First-principles data

According to r2SCAN, Li<sub>3</sub>S<sub>8</sub>Tb<sub>3</sub>Zr (No. 166) (remark: 4f levels left out) has an energy above hull (E<sub>hull</sub>) of 3 meV atom⁻¹ and a density ρ of 4.35 g/cc.